Calculated properties

crystal  space group  method  absorption of a small sphere in water (400 to 700 nm) [μm²/μm³]  absorption of a small sphere in water (700 to 1350 nm) [μm²/μm³]
Ba2Ga2Sn3  No. 12  r2SCAN  13  3.9
La3Y2Se6  R-3m  r2SCAN+rVV10  10  24
CsYbSe2  No. 194  r2SCAN+rVV10  2.5  5.3
TaZn5  Cmmm  r2SCAN  11  6.0
YNi3Si  P4mm  r2SCAN  19  4.6
Pd5AgAu6  Cmmm  r2SCAN  20  5.5
Ni9AlSi2  No. 123  r2SCAN  16  2.5
SrLaBi  No. 139  r2SCAN+rVV10  13  9.6
ZrTi2Si  No. 63  r2SCAN  15  4.7
MgAg3Au2  No. 155  r2SCAN  33  1.8
La3YAl8  No. 156  r2SCAN  12  4.2
NaBa2Ag2  No. 127  r2SCAN  42  8.3
Ba2Mg2Zn15  No. 166  r2SCAN  9.9  2.8
Ni3ZnN  No. 221  r2SCAN  16  9.5
Sc3Zn4Sn2  No. 12  r2SCAN  14  6.2
TaNb2In  No. 65  r2SCAN  12  4.8
Y8Ge3Te5  No. 166  r2SCAN+rVV10  14  5.2
V5Co  No. 65  r2SCAN  11  3.8
TiTe3  No. 11  r2SCAN+rVV10  10  4.9
Ni3Pt2Al4  No. 12  r2SCAN  20  6.2
CaGaSi  I41md  r2SCAN  13  10
YScRu4  No. 216  r2SCAN  8.7  2.3
BaCa3Mg4  No. 123  r2SCAN  32  8.8
LaPtZnGe2  No. 119  r2SCAN  14  5.1